Simulation summary

1. BaCrS2 (space group P4/nmm, tetragonal): r2SCAN wavelength (dip in reflectance) 720 nm, reflectance (dip in reflectance) 14 %
2. BFe4Gd(10-11) surface (space group P6/mmm, hexagonal): r2SCAN surface energy 2.17 J/m2